Calculated properties

1. Nb3AlN2 (P63/mmc, #194): PBEsol+DMFT electronic specific heat coefficient Cel/T 8.340 mJ/(mol K²)
2. ScTiW2C3 (Cm, #8): DFT (r2SCAN) energy above the convex hull 53 meV per atom, cohesive energy per atom 7.30 eV per atom, density of states at the Fermi level 0.38 per eV per atom, bare linear specific-heat coefficient γb 6.23 mJ/(mol K²), D_calc 9.81 g/cm3, energy of formation including the spin-orbit interaction -0.507 eV per atom
3. MgGaRhO4 (Imma): DFT (r2SCAN) molar heat capacity at constant volume at 50 K 9.1 J/(mol K), molar heat capacity at constant volume at 100 K 37.8 J/(mol K), molar heat capacity at constant volume at 200 K 93.1 J/(mol K), molar heat capacity at constant volume at 298 K 126.0 J/(mol K), molar heat capacity at constant volume at 600 K 159.6 J/(mol K), molar heat capacity at constant volume at 1000 K 168.7 J/(mol K)
4. VPd12Cu3 (P4/mmm, #123): DFT (r2SCAN) energy above the convex hull 21 meV per atom, cohesive energy per atom 4.22 eV per atom, density of states at the Fermi level 0.98 per eV per atom, bare linear specific-heat coefficient γb 37.0 mJ/(mol K²), D_calc 11.08 g/cm3
5. Ti2TaZn(1 1 0) surface (P4/mmm, #123), d_slab = 4.5 Å: PBEsol+DMFT electronic specific heat coefficient Cel/T 15.104 mJ/(mol K²)
6. BaSrZn2Bi4 (I4mm, #107): r²SCAN+rVV10 energy above the convex hull 13 meV per atom, cohesive energy per atom 2.80 eV per atom, density of states at the Fermi level 0.15 per eV per atom, bare linear specific-heat coefficient γb 2.80 mJ/(mol K²), D_calc 8.13 g/cm3, energy of formation including the spin-orbit interaction -0.573 eV per atom
7. Eu2Mg17 (P63/mmc, #194): DFT (r2SCAN) energy above the convex hull 0.0 meV per atom, cohesive energy per atom 1.82 eV per atom, density of states at the Fermi level 0.46 per eV per atom, bare linear specific-heat coefficient γb 20.7 mJ/(mol K²), D_calc 2.49 g/cm3
8. O3-CoO2: PBEsol+DMFT electronic specific heat coefficient Cel/T 20.586 mJ/(mol K²)
9. Sc2Zn3Ga (Fmmm, #69): DFT (r2SCAN) energy above the convex hull 15 meV per atom, cohesive energy per atom 3.05 eV per atom, density of states at the Fermi level 0.51 per eV per atom, bare linear specific-heat coefficient γb 7.26 mJ/(mol K²), D_calc 5.73 g/cm3
10. Y6Al7 (R-3m, #166): DFT (r2SCAN) energy above the convex hull 67 meV per atom, cohesive energy per atom 4.27 eV per atom, density of states at the Fermi level 0.61 per eV per atom, bare linear specific-heat coefficient γb 18.7 mJ/(mol K²), D_calc 4.10 g/cm3
11. V3TaN (Pm-3m, #221): PBEsol+DMFT electronic specific heat coefficient Cel/T 16.335 mJ/(mol K²)
12. LaSnSe (I4/mmm): r²SCAN+rVV10 energy above the convex hull 25 meV per atom, cohesive energy per atom 5.02 eV per atom, density of states at the Fermi level 0.47 per eV per atom, bare linear specific-heat coefficient γb 3.36 mJ/(mol K²), D_calc 6.60 g/cm3, energy of formation including the spin-orbit interaction -1.559 eV per atom
13. Li2VO2F (P-3m1, #164): harmonic phonons (r²SCAN+U, with PBEsol+U's Born charges) ratio of upper to lower edge of the lowest phonon band gap (r2SCAN+U, 1 if no gap) 1, zero-point energy (r2SCAN+U) 66.3 meV per atom, lattice vibrational entropy at 298 K from r²SCAN+U harmonic phonons 98.4 J/(mol K), CV at 298 K (harmonic, r²SCAN+U) 116.4 J/(mol K), volumetric specific heat at 298 K from r2SCAN+U harmonic phonons 3.71 MJ/(m³·K)
14. TaVS5 (P-1, #2): PBEsol+DMFT electronic specific heat coefficient Cel/T 12.950 mJ/(mol K²)
15. Y2Rh3IrSi4 (P-4m2, #115): DFT (r2SCAN) energy above the convex hull 0.0 meV per atom, cohesive energy per atom 6.23 eV per atom, density of states at the Fermi level 0.39 per eV per atom, bare linear specific-heat coefficient γb 9.3 mJ/(mol K²), D_calc 8.07 g/cm3, energy of formation including the spin-orbit interaction -1.187 eV per atom
16. ordered CoGa0.5Al0.5(1 1 0) surface (Fm-3m, #225), d_slab = 4.0 Å: PBEsol+DMFT electronic specific heat coefficient Cel/T 19.630 mJ/(mol K²)
17. CrB-type NbB (Cmcm, #63): DFT (r2SCAN) 50 K vibrational entropy 0.6 J/(mol K), 100 K vibrational entropy 4.8 J/(mol K), 200 K vibrational entropy 18.2 J/(mol K), 298 K vibrational entropy 31.0 J/(mol K), 600 K vibrational entropy 60.2 J/(mol K), 1000 K vibrational entropy 84.4 J/(mol K); vs expt.: standard entropy = 8.91 cal/(mol K) (298 K)
18. Na2CuSbS4 (Amm2, #38), +1.5% (001) biaxial strain: PBEsol+DMFT electronic specific heat coefficient Cel/T 9.328 mJ/(mol K²)
19. Cu3In2(PO4)4 (P21/c): DFT (r2SCAN) molar heat capacity at constant volume at 50 K 65 J/(mol K), molar heat capacity at constant volume at 100 K 178 J/(mol K), molar heat capacity at constant volume at 200 K 328 J/(mol K), molar heat capacity at constant volume at 298 K 418 J/(mol K), molar heat capacity at constant volume at 600 K 545 J/(mol K), molar heat capacity at constant volume at 1000 K 590 J/(mol K)
20. HfTiB3 (Cmcm): DFT (r2SCAN) energy above the convex hull 59 meV per atom, cohesive energy per atom 6.86 eV per atom, density of states at the Fermi level 0.35 per eV per atom, bare linear specific-heat coefficient γb 4.10 mJ/(mol K²), D_calc 8.36 g/cm3, energy of formation including the spin-orbit interaction -0.942 eV per atom
21. LuScCu4O8 (I-4, #82): PBEsol+DMFT electronic specific heat coefficient Cel/T 46.86 mJ/(mol K²)
22. Ni2In3Sb (Fmm2, #42): PBEsol+DMFT electronic specific heat coefficient Cel/T 8.448 mJ/(mol K²)
23. LaSc2P3 (P-3m1, #164): DFT (r2SCAN) energy above the convex hull 69 meV per atom, cohesive energy per atom 5.36 eV per atom, density of states at the Fermi level 0.10 per eV per atom, bare linear specific-heat coefficient γb 1.44 mJ/(mol K²), D_calc 4.12 g/cm3
24. Ni4PdCu3 (P2/c): DFT (r2SCAN) energy above the convex hull 89 meV per atom, cohesive energy per atom 4.26 eV per atom, density of states at the Fermi level 0.88 per eV per atom, bare linear specific-heat coefficient γb 16.48 mJ/(mol K²), D_calc 9.61 g/cm3
25. Sc4C2F3 (P-3m1, #164): r²SCAN+rVV10 energy above the convex hull 49 meV per atom, cohesive energy per atom 6.21 eV per atom, density of states at the Fermi level 0.29 per eV per atom, bare linear specific-heat coefficient γb 6.21 mJ/(mol K²), D_calc 3.74 g/cm3
26. NiAlSn (F-43m, #216): DFT (r2SCAN) energy above the convex hull 103 meV per atom, cohesive energy per atom 4.18 eV per atom, density of states at the Fermi level 0.32 per eV per atom, bare linear specific-heat coefficient γb 2.28 mJ/(mol K²), D_calc 6.63 g/cm3, energy of formation including the spin-orbit interaction -0.347 eV per atom
27. SrGe3 (I4/mmm): DFT (r2SCAN) energy above the convex hull 144 meV per atom, cohesive energy per atom 3.64 eV per atom, density of states at the Fermi level 0.38 per eV per atom, bare linear specific-heat coefficient γb 3.64 mJ/(mol K²), D_calc 5.57 g/cm3
28. Zr2As3Se (P4mm, #99): DFT (r2SCAN) energy above the convex hull 37 meV per atom, cohesive energy per atom 4.83 eV per atom, density of states at the Fermi level 0.20 per eV per atom, bare linear specific-heat coefficient γb 2.88 mJ/(mol K²), D_calc 6.90 g/cm3
29. Mo2Rh5Pt (Amm2, #38): DFT (r2SCAN) energy above the convex hull 8 meV per atom, cohesive energy per atom 5.78 eV per atom, density of states at the Fermi level 0.83 per eV per atom, bare linear specific-heat coefficient γb 15.68 mJ/(mol K²), D_calc 13.18 g/cm3, energy of formation including the spin-orbit interaction -0.266 eV per atom
30. SrPtAuIn (R3m, #160): DFT (r2SCAN) energy above the convex hull 85 meV per atom, cohesive energy per atom 4.04 eV per atom, density of states at the Fermi level 0.43 per eV per atom, bare linear specific-heat coefficient γb 4.04 mJ/(mol K²), D_calc 10.01 g/cm3, energy of formation including the spin-orbit interaction -0.700 eV per atom
31. NbIr3Si4 (R3, #146): PBEsol+DMFT electronic specific heat coefficient Cel/T 8.464 mJ/(mol K²)
32. Ca2Cu4SbAs3 (P-4m2, #115): DFT (r2SCAN) energy above the convex hull 48 meV per atom, cohesive energy per atom 3.62 eV per atom, density of states at the Fermi level 0.23 per eV per atom, bare linear specific-heat coefficient γb 5.5 mJ/(mol K²), D_calc 6.09 g/cm3, energy of formation including the spin-orbit interaction -0.529 eV per atom